Calculated properties

antiperovskite AlDy₃C by r²SCAN → nearest-neighbour Dy–C distance 2.44 Å, nearest-neighbour Dy–Al distance 3.44 Å